{"formula": "CaPbI4", "sg": "C2/m", "xc": "r²SCAN+rVV10", "EFG Vzz (Ca) [×10²¹ V/m²]": 0.175, "calcium electric field gradient (EFG) asymmetry parameter": 0.34, "magnitude of e²qQ/h at the Ca site [MHz]": 0.173, "highest pure quadrupole resonance frequency of calcium [MHz]": 0.037, "EFG Vzz (Pb) [×10²¹ V/m²]": 2.00, "lead electric field gradient (EFG) asymmetry parameter": 0.17}
{"formula": "Ag7Zn3Ga2", "sg": "Fmmm", "xc": "DFT (r2SCAN)", "EFG Vzz (Ga) [×10²¹ V/m²]": -0.67, "gallium electric field gradient (EFG) asymmetry parameter": 0.47, "magnitude of e²qQ/h at the Ga site [MHz]": 2.78, "highest pure quadrupole resonance frequency of gallium [MHz]": 1.44}
{"formula": "C8H8Br2", "sg": "P21/c", "xc": "r²SCAN+rVV10", "EFG Vzz (Br) [×10²¹ V/m²]": 73.3, "bromine electric field gradient (EFG) asymmetry parameter": 0.12, "magnitude of e²qQ/h at the Br site [MHz]": 547, "highest pure quadrupole resonance frequency of bromine [MHz]": 274}
{"formula": "ordered CsCd0.5Zn0.5Sb", "sg": "Ibam", "xc": "r²SCAN+rVV10", "EFG Vzz (Zn) [×10²¹ V/m²]": -0.89, "zinc electric field gradient (EFG) asymmetry parameter": 0.53, "magnitude of e²qQ/h at the Zn site [MHz]": 2.62, "highest pure quadrupole resonance frequency of zinc [MHz]": 0.748, "EFG Vzz (Sb) [×10²¹ V/m²]": -6.67, "antimony electric field gradient (EFG) asymmetry parameter": 0.27}
{"formula": "magnesium zinc arsenide (MgZn2As2)", "sg": "P-3m1", "xc": "DFT (r2SCAN)", "EFG Vzz (Mg) [×10²¹ V/m²]": 0.114, "magnesium electric field gradient (EFG) asymmetry parameter": 0.00, "magnitude of e²qQ/h at the Mg site [MHz]": 0.547, "highest pure quadrupole resonance frequency of magnesium [MHz]": 0.164, "EFG Vzz (Zn) [×10²¹ V/m²]": 0.57, "zinc electric field gradient (EFG) asymmetry parameter": 0.00}
{"formula": "Zr6InAl", "sg": "Pm-3", "xc": "DFT (r2SCAN)", "EFG Vzz (Zr) [×10²¹ V/m²]": 11.2, "zirconium electric field gradient (EFG) asymmetry parameter": 0.07, "magnitude of e²qQ/h at the Zr site [MHz]": 47.7, "highest pure quadrupole resonance frequency of zirconium [MHz]": 14.3, "EFG Vzz (In) [×10²¹ V/m²]": 0.00, "EFG Vzz (Al) [×10²¹ V/m²]": 0.00}
{"formula": "calcium rhodium iridium boride (Ca2Rh3Ir2B4)", "sg": "Fmmm", "xc": "DFT (r2SCAN)", "EFG Vzz (Ca) [×10²¹ V/m²]": -2.82, "calcium electric field gradient (EFG) asymmetry parameter": 0.84, "magnitude of e²qQ/h at the Ca site [MHz]": 2.78, "highest pure quadrupole resonance frequency of calcium [MHz]": 0.551, "EFG Vzz (B) [×10²¹ V/m²]": 0.71, "boron electric field gradient (EFG) asymmetry parameter": 0.39}
{"formula": "AgHgBrF2", "sg": "P21/m", "xc": "r²SCAN+rVV10", "EFG Vzz (Ag) [×10²¹ V/m²]": 4.97, "silver electric field gradient (EFG) asymmetry parameter": 0.62, "EFG Vzz (Br) [×10²¹ V/m²]": 32.0, "bromine electric field gradient (EFG) asymmetry parameter": 0.48, "magnitude of e²qQ/h at the Br site [MHz]": 239, "highest pure quadrupole resonance frequency of bromine [MHz]": 124}
{"formula": "lithium ruthenium fluoride (LiRuF4)", "sg": "P21/c", "xc": "DFT (r2SCAN)", "EFG Vzz (Li) [×10²¹ V/m²]": 0.117, "lithium electric field gradient (EFG) asymmetry parameter": 0.21, "magnitude of e²qQ/h at the Li site [MHz]": 0.113, "highest pure quadrupole resonance frequency of lithium [MHz]": 0.057, "EFG Vzz (Ru) [×10²¹ V/m²]": -15.4, "ruthenium electric field gradient (EFG) asymmetry parameter": 0.63}
{"formula": "titanium gallium nitride (Ti10Ga6N)", "sg": "P-31m", "xc": "DFT (r2SCAN)", "EFG Vzz (Ga) [×10²¹ V/m²]": 6.40, "gallium electric field gradient (EFG) asymmetry parameter": 0.47, "magnitude of e²qQ/h at the Ga site [MHz]": 26.5, "highest pure quadrupole resonance frequency of gallium [MHz]": 13.7, "EFG Vzz (N) [×10²¹ V/m²]": -0.03}
{"formula": "americium niobium oxide (AmNbO4)", "sg": "P2/c", "xc": "DFT (r2SCAN)", "EFG Vzz (Nb) [×10²¹ V/m²]": -10.5, "niobium electric field gradient (EFG) asymmetry parameter": 0.21, "magnitude of e²qQ/h at the Nb site [MHz]": 81.1, "highest pure quadrupole resonance frequency of niobium [MHz]": 13.5}
{"formula": "rubidium mercury fluoride (Rb2HgF6)", "sg": "Fm-3m", "xc": "DFT (r2SCAN)", "EFG Vzz (Rb) [×10²¹ V/m²]": 0.00, "EFG Vzz (F) [×10²¹ V/m²]": 20.0, "fluorine electric field gradient (EFG) asymmetry parameter": 0.00}
{"formula": "rubidium mercury manganese chloride (Rb3HgMn2Cl9)", "sg": "P-3m1", "xc": "r²SCAN+U+rVV10", "EFG Vzz (Mn) [×10²¹ V/m²]": 0.102, "manganese electric field gradient (EFG) asymmetry parameter": 0.00, "magnitude of e²qQ/h at the Mn site [MHz]": 0.818, "highest pure quadrupole resonance frequency of manganese [MHz]": 0.245}
{"formula": "ordered AgI0.25Br0.25Cl0.5", "sg": "I-4", "xc": "r²SCAN+rVV10", "EFG Vzz (Br) [×10²¹ V/m²]": -1.23, "bromine electric field gradient (EFG) asymmetry parameter": 0.00, "magnitude of e²qQ/h at the Br site [MHz]": 9.21, "highest pure quadrupole resonance frequency of bromine [MHz]": 4.60}
{"formula": "In-Bi compound In8Bi", "sg": "I4/mmm", "xc": "DFT (r2SCAN)", "EFG Vzz (Bi) [×10²¹ V/m²]": 11.9, "bismuth electric field gradient (EFG) asymmetry parameter": 0.00, "magnitude of e²qQ/h at the Bi site [MHz]": 121, "highest pure quadrupole resonance frequency of bismuth [MHz]": 20.2}
{"formula": "MnPd7Te2", "sg": "I4/mmm", "xc": "DFT (r2SCAN)", "EFG Vzz (Mn) [×10²¹ V/m²]": 0.14, "manganese electric field gradient (EFG) asymmetry parameter": 0.00, "magnitude of e²qQ/h at the Mn site [MHz]": 1.10, "highest pure quadrupole resonance frequency of manganese [MHz]": 0.331, "EFG Vzz (Te) [×10²¹ V/m²]": -3.94, "tellurium electric field gradient (EFG) asymmetry parameter": 0.00}
{"formula": "cesium ytterbium aluminum telluride (CsYbAlTe3)", "sg": "Cmcm", "xc": "r²SCAN+rVV10", "EFG Vzz (Cs) [×10²¹ V/m²]": 3.11, "cesium electric field gradient (EFG) asymmetry parameter": 0.37, "magnitude of e²qQ/h at the Cs site [MHz]": 0.258, "highest pure quadrupole resonance frequency of cesium [MHz]": 0.055, "EFG Vzz (Al) [×10²¹ V/m²]": -2.02, "aluminum electric field gradient (EFG) asymmetry parameter": 0.75}
{"formula": "cesium rubidium rhenium oxide (Cs2Rb3ReO6)", "sg": "C2/m", "xc": "DFT (r2SCAN)", "EFG Vzz (Cs) [×10²¹ V/m²]": -16.3, "cesium electric field gradient (EFG) asymmetry parameter": 0.59, "magnitude of e²qQ/h at the Cs site [MHz]": 1.35, "highest pure quadrupole resonance frequency of cesium [MHz]": 0.279, "EFG Vzz (Re) [×10²¹ V/m²]": 2.30, "rhenium electric field gradient (EFG) asymmetry parameter": 0.43}
{"formula": "barium silver palladium oxide (Ba3AgPdO6)", "sg": "R-3c", "xc": "DFT (r2SCAN)", "EFG Vzz (Ag) [×10²¹ V/m²]": -3.86, "silver electric field gradient (EFG) asymmetry parameter": 0.00, "EFG Vzz (Ba) [×10²¹ V/m²]": -9.92, "barium electric field gradient (EFG) asymmetry parameter": 0.86, "magnitude of e²qQ/h at the Ba site [MHz]": 56.6, "highest pure quadrupole resonance frequency of barium [MHz]": 31.6}
{"formula": "Hf-Ni-Rh compound HfNi4Rh", "sg": "F-43m", "xc": "DFT (r2SCAN)", "EFG Vzz (Hf) [×10²¹ V/m²]": 0.00, "EFG Vzz (Ni) [×10²¹ V/m²]": 1.01, "nickel electric field gradient (EFG) asymmetry parameter": 0.00, "magnitude of e²qQ/h at the Ni site [MHz]": 3.95, "highest pure quadrupole resonance frequency of nickel [MHz]": 1.97, "EFG Vzz (Rh) [×10²¹ V/m²]": 0.00}
{"formula": "barium lanthanum gallium oxide (BaLaGa3O7)", "sg": "Cmm2", "xc": "DFT (r2SCAN)", "EFG Vzz (Ba) [×10²¹ V/m²]": -12.0, "barium electric field gradient (EFG) asymmetry parameter": 0.53, "magnitude of e²qQ/h at the Ba site [MHz]": 68.5, "highest pure quadrupole resonance frequency of barium [MHz]": 35.8, "EFG Vzz (La) [×10²¹ V/m²]": -21.8, "lanthanum electric field gradient (EFG) asymmetry parameter": 0.33}
{"formula": "AgZn2Ga", "sg": "R3m", "xc": "DFT (r2SCAN)", "EFG Vzz (Ag) [×10²¹ V/m²]": 1.36, "silver electric field gradient (EFG) asymmetry parameter": 0.00, "EFG Vzz (Ga) [×10²¹ V/m²]": -4.66, "gallium electric field gradient (EFG) asymmetry parameter": 0.00, "magnitude of e²qQ/h at the Ga site [MHz]": 19.3, "highest pure quadrupole resonance frequency of gallium [MHz]": 9.64}
{"formula": "ScNb2Al", "sg": "P4/mmm", "xc": "DFT (r2SCAN)", "EFG Vzz (Sc) [×10²¹ V/m²]": -3.49, "scandium electric field gradient (EFG) asymmetry parameter": 0.00, "magnitude of e²qQ/h at the Sc site [MHz]": 18.5, "highest pure quadrupole resonance frequency of scandium [MHz]": 3.97, "EFG Vzz (Nb) [×10²¹ V/m²]": -2.24, "niobium electric field gradient (EFG) asymmetry parameter": 0.95}
{"formula": "Li4CuZnGa2", "sg": "P-4m2", "xc": "DFT (r2SCAN)", "EFG Vzz (Cu) [×10²¹ V/m²]": 0.05, "copper electric field gradient (EFG) asymmetry parameter": 0.00, "magnitude of e²qQ/h at the Cu site [MHz]": 0.290, "highest pure quadrupole resonance frequency of copper [MHz]": 0.145, "EFG Vzz (Zn) [×10²¹ V/m²]": -0.17, "zinc electric field gradient (EFG) asymmetry parameter": 0.00}